Calculated properties

1. La2Pd2PBiO2 (space group P4mm): PBEsol cell volume V 152.6 Å³, number of formula units Z 1, volume per atom 19.07 Å³
2. Ag2InGaSe2Te2 (space group C2): HSE06 cell volume V 472.7 Å³, number of formula units Z 2, volume per atom 29.55 Å³
3. GaZn2CuTe4 (space group I-42m): r2SCAN+rVV10 unit cell volume (Z = 2) 439.8 Å³
4. AlMgLiO3 (space group C2/m): r2SCAN cell volume V (24 atoms) 201.6 Å³
5. BiZnCaBaAs (space group Cmc21): r2SCAN unit cell volume (Z = 4) 602.5 Å³
6. BeGe2Si3As2 (space group P-4m2): HSEsol volume of the unit cell 157.9 Å³, number of atoms in the cell 8, volume per atom 19.74 Å³
7. Hf2PbSrO6 (space group P4/mmm): PW91 unit cell volume (Z = 1) 142.9 Å³
8. Hf3SiO8 (space group Immm): PBEsol cell volume (Z = 2) 268.1 Å³
9. AlCoTa4 (space group P4/mcc): PBEsol unit-cell volume 193.3 Å³, number of formula units Z 2
10. CaBaTe2 (space group R-3m): r2SCAN+rVV10 cell volume V (hexagonal axes, 24 atoms) 895.4 Å³, volume per atom 37.31 Å³
11. cesium lanthanum lithium bromide (space group R-3m): r2SCAN+rVV10 volume of the conventional unit cell (hexagonal axes) 2120 Å³, number of atoms in the cell 60, volume per atom 35.34 Å³
12. zinc monoselenide (space group R3m): r2SCAN unit cell volume (hexagonal axes, Z = 18) 818.6 Å³
13. PbGeSSe (space group Pmc21): PBEsol unit cell volume 187.8 Å³, number of formula units Z 2
14. Nb2LiKO6 (space group R3): MACE-MPA-0 (machine-learned potential) unit cell volume (hexagonal axes) 398.5 Å³, number of formula units Z 3, volume per atom 13.28 Å³
15. SnGe (space group P63/mmc): AM05 (remark: doubtful: it relaxed to a cell whose proportions differ from the given one's by over 8%) unit cell volume 93.57 Å³, number of formula units Z 2
16. Fe2PdNi9 (space group Cmmm): EAM (force field) volume of the unit cell (Z = 2) 273.3 Å³
17. Si2CSn (space group R3m): MACE-MPA-0 (machine-learned potential) conventional cell volume (hexagonal axes) 220.4 Å³, number of atoms in the cell 12
18. InCu2Pt (space group I-4m2): HSE06 volume of the conventional unit cell 119.0 Å³, number of atoms in the cell 8
19. Zr3W2C5 (space group R-3m): PBEsol cell volume (hexagonal axes, 30 atoms) 349.0 Å³
20. Sn3Pd2 (space group P-3m1): PBEsol cell volume V (Z = 1) 105.0 Å³, volume per atom 21.00 Å³
21. ZrMoP2 (space group Imm2): optB88-vdW cell volume V (8 atoms) 133.6 Å³
22. CoZr3Hf3Sb2 (space group P-62m): PBEsol unit-cell volume (9 atoms) 182.3 Å³
23. Ni2Co6Ru (space group Immm): PBEsol (remark: doubtful: two programs disagree under PBEsol) unit cell volume 193.8 Å³, number of formula units Z 2
24. Sr2HgAsSb (space group Cmc21): HSE06 cell volume V (Z = 4) 626.0 Å³
25. Y3MoO6 (space group R-3): HSE06 volume of the unit cell (hexagonal axes) 841.8 Å³, number of formula units Z 6, volume per atom 14.03 Å³
26. tantalum monoboride (space group P21/m): r2SCAN unit cell volume (Z = 2) 45.03 Å³
27. GaRh3CaGe (space group P-6m2): r2SCAN cell volume V 102.6 Å³, number of formula units Z 1
28. Al2Co (space group P-3m1): BLYP unit cell volume (3 atoms) 43.27 Å³
29. La2Pd2GaAs (space group Imm2): optB88-vdW cell volume (12 atoms) 282.1 Å³, volume per atom 23.51 Å³
30. Al4SnCuO8 (space group C2/m): PBEsol conventional cell volume 287.4 Å³, number of atoms in the cell 28
31. rhombohedral barium bismuth oxide: LDA unit-cell volume (hexagonal axes) 482.8 Å³, number of formula units Z 6
32. Pa3LuN4 (space group Cmmm): r2SCAN conventional cell volume 233.6 Å³, number of atoms in the cell 16